Computed values

[DFT-r2SCAN] RuSbO4 (space group P2_1/c): magnetic moment per formula unit = 0.00 μB
[r²SCANh] Cu8Ga7SiO16 (space group C2/m): net magnetic moment = 0.00 μB/formula unit